Computed values

tetragonal Ti3MnFe2 (#123)
functional: r²SCAN
remark: doubtful
total magnetic moment per formula unit: 0.67 μB

orthorhombic Ti6InSb (#38)
functional: r²SCAN
magnetic moment: 0.00 μB per formula unit

cubic Co3NiAl4 (#229)
functional: PBEsol
remark: another spin order may be lower
magnetic moment: 0.71 μB per formula unit

LiBe2AlO4 (R3m)
functional: r²SCAN
total magnetic moment: 0.00 μB per formula unit

hexagonal Ba3Fe2TiO9 (#186)
functional: r²SCAN
net moment m per formula unit: 0.00 Bohr magnetons

monoclinic Na5In2SbTe4S4 (#3)
functional: r²SCAN
magnetic moment: 0.00 μB per formula unit

tetragonal ThSiS4 (#142)
functional: r²SCAN
total spin moment: 0.00 μB per formula unit

Sc3WRu4 (R-3m)
functional: r²SCAN
M_tot: 0.00 μB per formula unit

tetragonal Sr3Cr2O7 (#139)
functional: r2SCAN+U
net magnetic moment: 0.00 μB per formula unit

Co7Fe (Imm2)
functional: PBEsol
remark: another spin order may be lower
net moment m per formula unit: 13.32 Bohr magnetons

triclinic Mn16SnSi15O48 (#1)
functional: r2SCAN+U
net moment m per formula unit: 0.00 Bohr magnetons

orthorhombic Tb3Os (#62)
functional: r²SCAN
remark: 4f moments left out
total spin moment: 0.00 μB per formula unit